Within r2SCAN+U ΔSCF, scaled to measurement, ScLu₄Gd₃H₈O₈ (space group P-4) is found to have an estimated energy of Ce³⁺'s lowest 4f-5d absorption of 1.99 eV.
CaHfP₂O₈ (space group C2/m) was studied in r2SCAN+U ΔSCF, scaled to measurement, where its estimated energy of Ce³⁺'s lowest 4f-5d absorption equals 4.10 eV.